Computed values

| crystal | space group | theory | unit-cell volume [Å³] | number of atoms in the cell |
|---|---|---|---|---|
| Ga2Al2P3As | P3m1 | hybrid DFT (HSE06) | 168.6 | 8 |